- Zr7Re(P2O7)8 in P-1: PBE0 unit-cell volume 1187 Å³, number of atoms in the cell 80